- Ga3AlSb4 (Pm): PET-OMat-S (machine-learned potential) cell volume 240.8 Å³, number of formula units Z 1
- Y$_3$Rh$_2$ZnIn$_3$ (P$\bar{6}$2m): PET-OMat-S (machine-learned potential) unit cell volume (9 atoms) 196.0 Å³